[DFT-r2SCAN] strontium chromate in I4₁/amd: cell volume (24 atoms) = 370.3 Å³
[DFT-r2SCAN] RhIr₃Fe₂Ta₂ in Fmmm: conventional cell volume (32 atoms) = 461.0 Å³
[DFT-r2SCAN] ReNbZr₂C₄ in P6₃/mmc: cell volume V = 186.4 Å³, number of formula units Z = 2
[DFT-r2SCAN] AlCu₃Pt₄ in I4/mmm: volume of the conventional unit cell = 217.4 Å³, number of atoms in the cell = 16
[DFT-r2SCAN] SnCa₃Si₂O₉ in P2₁/c: unit cell volume = 769.2 Å³, number of formula units Z = 4
[DFT (LDA)] CuAu-ordered Ga2AsP in P-4m2: volume of the conventional unit cell = 83.67 Å³, number of formula units Z = 1, volume per atom = 20.92 Å³
[PET-OMat-S+D3(BJ) (machine-learned potential)] NbBiS₂Se₂ in Pm: unit cell volume = 146.9 Å³, number of atoms in the cell = 6
[r2SCAN+rVV10] MgSrRbBr₅ in C2/c: unit-cell volume = 1194 Å³, number of formula units Z = 4
[DFT-r2SCAN] TiScN₂ in P4/mmm: unit cell volume (4 atoms) = 41.32 Å³
[r2SCAN+SOC] AgBiS2 in P-4m2: unit cell volume (4 atoms) = 111.3 Å³, volume per atom = 27.82 Å³
[Stillinger-Weber (force field)] ZnHg₂SeTe₂ in Cm: cell volume V (Z = 2) = 358.7 Å³
[DFT-PBE] L12 Zn₃Nb in Pm3̄m: cell volume V = 60.85 Å³, number of atoms in the cell = 4, volume per atom = 15.21 Å³
[DFT-r2SCAN] lithium manganate(V) in Pmn2₁: volume of the unit cell = 165.1 Å³, number of atoms in the cell = 16
[DFT-PBEsol] GaAlP2 in P-4m2: unit cell volume = 82.25 Å³, number of formula units Z = 1
[r2SCAN+rVV10] Ba₅Sb₄ in Cmce: conventional cell volume = 1466 Å³, number of atoms in the cell = 36
[DFT-HSE06] RuTa₅ in Cmmm: unit-cell volume = 204.8 Å³, number of formula units Z = 2, volume per atom = 17.07 Å³
[LDA+U] Pd2GeO6 in C2/m: volume of the unit cell = 191.8 Å³, number of formula units Z = 2
[CHGNet 0.3.0 (machine-learned potential)] Sr2UNiO6 in Fm-3m: conventional cell volume (Z = 4) = 563.2 Å³, volume per atom = 14.08 Å³
[r2SCAN+rVV10] AgGdGe in P6̄2m: unit cell volume = 187.0 Å³, number of formula units Z = 3, volume per atom = 20.78 Å³
[r2SCAN+U] V₈SrO₂₀ in P1: conventional cell volume (Z = 1) = 397.6 Å³, volume per atom = 13.71 Å³
[DFT-r2SCAN] barium iridate in C2/c: volume of the unit cell (60 atoms) = 821.4 Å³
[PET-OMat-S (machine-learned potential)] AlNiZr₂ in Pmm2: volume of the conventional unit cell = 72.23 Å³, number of formula units Z = 1
[DFT-HSE06] Sc2BiSe in C2/m: volume of the unit cell (Z = 2) = 186.5 Å³
[DFT-r2SCAN] SnCo₂Zr₂ in Cmmm: unit-cell volume = 174.2 Å³, number of formula units Z = 2, volume per atom = 17.42 Å³